[r²SCAN] tetragonal Pt15ZnSn4 (P4/mmm), 119Sn Mössbauer spectroscopy: average isomer shift relative to CaSnO3 or SnO2 = 1.43 mm/s